Computed values

tetragonal RuCaSr₂Se₆ in I4/m by rev-vdW-DF2 -> heat of formation -1.11 eV atom⁻¹
Hf2CS MAX phase in P63/mmc by DFT-r2SCAN -> heat of formation -1.53 eV atom⁻¹
RhPd6Pt in P4/mmm by DFT-r2SCAN -> heat of formation 0.02 eV atom⁻¹
AgAsS in Pnma by DFT (LDA) (remark: doubtful: it includes the strain energy of another functional's geometry) -> heat of formation -0.07 eV atom⁻¹
tetragonal Zn₂SrGe₂ in P4/nmm by MS-B86bl (remark: doubtful: it includes the strain energy of another functional's geometry) -> heat of formation -0.37 eV atom⁻¹
CsSrScI6 in P312 by DFT-r2SCAN -> heat of formation -1.85 eV atom⁻¹
orthorhombic Li₂B₂S₅ in Cmcm by DFT-r2SCAN -> heat of formation -0.82 eV atom⁻¹
Heusler SnTiRu₂ in Fm3̄m by HSEsol -> heat of formation -0.87 eV atom⁻¹